Calculated properties

According to HSE06, fluorite-type cobalt disilicide [Fm-3m] has a lowest optical phonon at the zone centre (negative if imaginary) of 339.3 cm⁻¹. At the r2SCAN level, trigonal LaPbSbO6 [P312] (+1% biaxial strain in the (11-20) plane) shows a lowest optical phonon at the zone centre (negative if imaginary) of 93.75 cm⁻¹, a mean electronic relative permittivity of 4.091 and a long-wavelength refractive index (mean over directions) of 2.023. At the PBEsol level, hexagonal Mn2Ge [P63/mmc] (-0.5% biaxial strain in the (0001) plane) shows a lowest optical phonon at the zone centre (negative if imaginary) of -73.84 cm⁻¹. According to SevenNet-l3i5 (machine-learned potential), tetragonal Nb5Mo3 [P4/mmm] (-1% biaxial strain in the (100) plane) has a lowest optical phonon at the zone centre (negative if imaginary) of 49.07 cm⁻¹. According to PET-OMat-S (machine-learned potential), orthorhombic Ta2WTiC4 [Amm2] has a lowest optical phonon at the zone centre (negative if imaginary) of 111.8 cm⁻¹. At the HSE06 level, rhombohedral ordered K0.2Na0.8Cl [R-3m] shows a lowest optical phonon at the zone centre (negative if imaginary) of 51.63 cm⁻¹. At the PET-OMat-S (machine-learned potential) level, tetragonal Mo4Al [I4/m] shows a lowest optical phonon at the zone centre (negative if imaginary) of 175.7 cm⁻¹. According to rVV10, rhombohedral Bi3AsSe3Te3 [R3m] has a lowest optical phonon at the zone centre (negative if imaginary) of 16.90 cm⁻¹. At the r2SCAN+D3(BJ)-ATM level, trigonal Rb2NaTa3O9 [P-3m1] shows a lowest optical phonon at the zone centre (negative if imaginary) of -81.66 cm⁻¹, a mean electronic relative permittivity of 4.987, a long-wavelength refractive index (mean over directions) of 2.233 and a birefringence (extraordinary less ordinary index) of -0.004. According to HSE06+D3(BJ), tetragonal LiH4WNS4 [I-4] has a lowest optical phonon at the zone centre (negative if imaginary) of -171.0 cm⁻¹. According to GAM, tetragonal Ba2P [I41/amd] has a lowest optical phonon at the zone centre (negative if imaginary) of 41.26 cm⁻¹. At the SOGGA level, tetragonal CdSiN2 [I-42d] (+2.4% biaxial strain in the (001) plane, other dimensions held) shows a lowest optical phonon at the zone centre (negative if imaginary) of 115.7 cm⁻¹, a mean electronic relative permittivity of 6.056, a long-wavelength refractive index (mean over directions) of 2.461 and a birefringence (extraordinary less ordinary index) of -0.071. According to PBEsol, rhombohedral TaMo6 [R-3m] (+1% biaxial strain in the (0001) plane) has a lowest optical phonon at the zone centre (negative if imaginary) of 156.0 cm⁻¹. According to PET-OMat-S+D3(BJ) (machine-learned potential), Cs2AgAuTe2 [P-6m2] (-0.5% uniaxial strain along [0001]) has a lowest optical phonon at the zone centre (negative if imaginary) of 32.35 cm⁻¹. At the PBEsol level, monoclinic TiNi5 [C2/m] shows a lowest optical phonon at the zone centre (negative if imaginary) of 175.2 cm⁻¹. At the HSE06 level, NbFe2In [Fm-3m] (-1% biaxial strain in the (110) plane) shows a lowest optical phonon at the zone centre (negative if imaginary) of 192.1 cm⁻¹. At the r2SCAN level, MgLa2HfO6 [R-3] shows a lowest optical phonon at the zone centre (negative if imaginary) of -43.25 cm⁻¹, a mean electronic relative permittivity of 4.388, a long-wavelength refractive index (mean over directions) of 2.095 and a birefringence (extraordinary less ordinary index) of -0.095. At the PBEsol level, rhombohedral BaLa2SnO6 [R3] (-1.5% uniaxial strain along [0001]) shows a lowest optical phonon at the zone centre (negative if imaginary) of 86.17 cm⁻¹, a mean electronic relative permittivity of 4.439, a long-wavelength refractive index (mean over directions) of 2.107 and a birefringence (extraordinary less ordinary index) of -0.079. At the MACE-MPA-0 (machine-learned potential) level, tetragonal LaCu3Si [P4mm] shows a lowest optical phonon at the zone centre (negative if imaginary) of 58.45 cm⁻¹. At the PBEsol level, TlSbBr6 [C2/m] shows a lowest optical phonon at the zone centre (negative if imaginary) of 19.93 cm⁻¹. According to r2SCAN+D3(BJ), B2S2Te9 [C2] has a lowest optical phonon at the zone centre (negative if imaginary) of 25.81 cm⁻¹. At the PET-MAD-S 1.6 (machine-learned potential) level, hexagonal Sc2SbTe [P-6m2] shows a lowest optical phonon at the zone centre (negative if imaginary) of 115.2 cm⁻¹. At the SevenNet-l3i5 (machine-learned potential) level, KRbAg2ZrTe4 [P2] shows a lowest optical phonon at the zone centre (negative if imaginary) of 25.13 cm⁻¹. At the r2SCAN level, YNi2GeAs [I4mm] shows a lowest optical phonon at the zone centre (negative if imaginary) of 76.52 cm⁻¹. According to SevenNet-l3i5 (machine-learned potential), rhombohedral Ga4NP2As [R3m] has a lowest optical phonon at the zone centre (negative if imaginary) of 52.70 cm⁻¹. According to PBEsol, monoclinic ordered Ga0.5Al0.5P [C2/m] (at 2 GPa) has a lowest optical phonon at the zone centre (negative if imaginary) of 67.51 cm⁻¹. At the r2SCAN level, L21 CrCo2Al (+2% biaxial strain in the (001) plane, other dimensions held) shows a lowest optical phonon at the zone centre (negative if imaginary) of 228.2 cm⁻¹. At the MACE-MPA-0+D3(BJ) (machine-learned potential) level, SnSiO4 [Pmmm] shows a lowest optical phonon at the zone centre (negative if imaginary) of -201.7 cm⁻¹. At the PBEsol+SOC level, In2GaAlP4 [P3m1] (at 6 GPa) shows a lowest optical phonon at the zone centre (negative if imaginary) of 38.29 cm⁻¹. According to HSE06, cubic dicobalt silicide [Fm-3m] (-1% biaxial strain in the (001) plane) (remark: doubtful) has a lowest optical phonon at the zone centre (negative if imaginary) of 203.8 cm⁻¹. According to MACE-MPA-0 (machine-learned potential), monoclinic ordered LiMgAl0.5Ga0.5O3 [C2] has a lowest optical phonon at the zone centre (negative if imaginary) of 179.2 cm⁻¹. At the PBEsol level, CsLaSTe [R3m] shows a lowest optical phonon at the zone centre (negative if imaginary) of 52.05 cm⁻¹, a mean lattice thermal conductivity at 300 K of 1.602 W/(m K), a lattice thermal conductivity across the c axis at 300 K of 1.854 W/(m K), a lattice thermal conductivity along the c axis at 300 K of 1.100 W/(m K) and a mean lattice thermal conductivity at 300 K with a single isotope of each element of 1.609 W/(m K).